Simulation summary

According to r2SCAN+D4, Hf₂PtN₂Br₄ (space group No. 12) has a formation energy of -1.37 eV/atom.

According to r2SCAN, Ni₇Zr₂ (space group No. 12) has a density of 8.67 g/cm³, an energy above competing phases of -6 meV/atom, a cohesive energy of 5.29 eV/atom and a states at Fermi level of 0.79 per eV per atom.